1. Pd3BH (R3c): r²SCAN logarithmic mean energy of the phonons that couple 15.7 meV, London penetration depth without defects in r2SCAN 45 nm, coherence length without defects in r2SCAN 1382 nm, product of λ and the phonons' mean square energy in r2SCAN 821 meV²